First-principles data

V4Ge2CN [P-3m1, no. 164]
functional: DFT-r2SCAN
field gradient Vzz (N): 0.11 ×10²¹ V/m²
field gradient's asymmetry (N): 0.00
quadrupole coupling size (N): 0.055 MHz
highest NQR line (N): 0.041 MHz